Calculations on Zn2SSe (P-4m2) with PET-MAD-S 1.6+D3(BJ) (machine-learned potential) yield a volume of the unit cell of 83.12 Å³ and a number of formula units Z of 1.